Simulation summary

According to DFT (r2SCAN), InCsBr₂ [R-3m, rhombohedral] has a lowest ω_opt(Γ) (< 0 if imaginary) of 23.83 cm⁻¹, an orientationally averaged electronic relative permittivity ε_r,∞ of 3.427, a long-wavelength index of refraction (isotropic average) of 1.851 and a birefringence Δn (n_e − n_o) of -0.088.